Computed values

| Formula | Space group | Theory | Remark | Result |
|---|---|---|---|---|
| As2TeSe2 | R3m, #160 | r²SCAN | signs depend on the cell's orientation | second-order non-linear optical coefficient d22 395 pm/V; second-order non-linear optical coefficient d33 282 pm/V; second-order non-linear optical coefficient d31 214 pm/V |
| LiBO2 | I-42d, #122 | r²SCAN | signs depend on the cell's orientation | second-order non-linear optical coefficient d14 0.64 pm/V |
| AgGaSnTe4 | I-4, #82 | r²SCAN | signs depend on the cell's orientation | second-order non-linear optical coefficient d14 192 pm/V; second-order non-linear optical coefficient d31 -60.9 pm/V |
| ordered Mg0.5Zn0.5O | Pmc2_1, #26 | r²SCAN | signs depend on the cell's orientation | second-order non-linear optical coefficient d33 5.85 pm/V; second-order non-linear optical coefficient d31 -1.73 pm/V; second-order non-linear optical coefficient d32 -1.65 pm/V |
| AgBS2 | R3c | r²SCAN | signs depend on the cell's orientation | second-order non-linear optical coefficient d22 17.0 pm/V; second-order non-linear optical coefficient d31 -9.83 pm/V; second-order non-linear optical coefficient d33 -2.29 pm/V |
| MgZnSnF6 | P312, #149 | r²SCAN | signs depend on the cell's orientation | second-order non-linear optical coefficient d22 0.09 pm/V |
| Zr7O11N2 | P1, #1 | r²SCAN | signs depend on the cell's orientation | second-order non-linear optical coefficient d33 4.26 pm/V; second-order non-linear optical coefficient d31 -1.46 pm/V; second-order non-linear optical coefficient d12 -1.22 pm/V; second-order non-linear optical coefficient d13 1.17 pm/V; second-order non-linear optical coefficient d32 -1.17 pm/V; second-order non-linear optical coefficient d14 0.70 pm/V |
| CdGa4As4Se | R3m, #160 | r²SCAN | signs depend on the cell's orientation | second-order non-linear optical coefficient d33 136 pm/V; second-order non-linear optical coefficient d22 -104 pm/V; second-order non-linear optical coefficient d31 -73.9 pm/V |